r2SCAN run on ZnAu2Y3 [#123] finished: Y 4d PDOS at E_F (states/eV/Y atom) = 0.72, Au 5d PDOS at E_F (states/eV/Au atom) = 0.071, Zn 3d PDOS at E_F (states/eV/Zn atom) = 0.013
r2SCAN run on Sn2Pd8B [#71] finished: Pd 4d PDOS at E_F (states/eV/Pd atom) = 0.24, Sn 5s PDOS at E_F (states/eV/Sn atom) = 0.088, Sn 5p PDOS at E_F (states/eV/Sn atom) = 0.40, B 2p PDOS at E_F (states/eV/B atom) = 0.36
r2SCAN+rVV10 run on CuSeF [#12] finished: Cu 3d PDOS at E_F (states/eV/Cu atom) = 0.42, Se 4p PDOS at E_F (states/eV/Se atom) = 0.52, F 2p PDOS at E_F (states/eV/F atom) = 0.066
r2SCAN run on Ag3La2Sr [#123] finished: Sr 4d PDOS at E_F (states/eV/Sr atom) = 0.62, La 5d PDOS at E_F (states/eV/La atom) = 1.21, La 4f PDOS at E_F (states/eV/La atom) = 0.13, Ag 4d PDOS at E_F (states/eV/Ag atom) = 0.066
r2SCAN run on IrMn4Ta [#216] finished: Ta 5d PDOS at E_F (states/eV/Ta atom) = 0.39, Mn 3d PDOS at E_F (states/eV/Mn atom) = 0.63, Ir 5d PDOS at E_F (states/eV/Ir atom) = 0.40
r2SCAN run on YPt2Zn3 [Immm] finished: Y 4d PDOS at E_F (states/eV/Y atom) = 0.59, Pt 5d PDOS at E_F (states/eV/Pt atom) = 0.16, Zn 3d PDOS at E_F (states/eV/Zn atom) = 0.006
r2SCAN run on NiMnScGe2 [#119] finished: Sc 3d PDOS at E_F (states/eV/Sc atom) = 0.42, Mn 3d PDOS at E_F (states/eV/Mn atom) = 0.48, Ni 3d PDOS at E_F (states/eV/Ni atom) = 0.48, Ge 4s PDOS at E_F (states/eV/Ge atom) = 0.021, Ge 4p PDOS at E_F (states/eV/Ge atom) = 0.18
r2SCAN run on SnTaNi2 [#194] finished: Ni 3d PDOS at E_F (states/eV/Ni atom) = 0.59, Ta 5d PDOS at E_F (states/eV/Ta atom) = 0.84, Sn 5s PDOS at E_F (states/eV/Sn atom) = 0.016, Sn 5p PDOS at E_F (states/eV/Sn atom) = 0.28
r2SCAN run on CaSr2Ba5 [#26] finished: Ba 5d PDOS at E_F (states/eV/Ba atom) = 1.00, Sr 4d PDOS at E_F (states/eV/Sr atom) = 0.76, Ca 3d PDOS at E_F (states/eV/Ca atom) = 0.36
r2SCAN run on Al8Co4Y [#139] finished: Y 4d PDOS at E_F (states/eV/Y atom) = 0.30, Co 3d PDOS at E_F (states/eV/Co atom) = 0.68, Al 3p PDOS at E_F (states/eV/Al atom) = 0.16
r2SCAN run on Ir4Ca2GeSi3 [#115] finished: Ca 3d PDOS at E_F (states/eV/Ca atom) = 0.34, Ir 5d PDOS at E_F (states/eV/Ir atom) = 0.39, Ge 4s PDOS at E_F (states/eV/Ge atom) = 0.045, Ge 4p PDOS at E_F (states/eV/Ge atom) = 0.47, Si 3p PDOS at E_F (states/eV/Si atom) = 0.32
r2SCAN run on MnPd9Te2 [P4/mmm] finished: Mn 3d PDOS at E_F (states/eV/Mn atom) = 0.15, Pd 4d PDOS at E_F (states/eV/Pd atom) = 0.59, Te 5s PDOS at E_F (states/eV/Te atom) = 0.059, Te 5p PDOS at E_F (states/eV/Te atom) = 0.95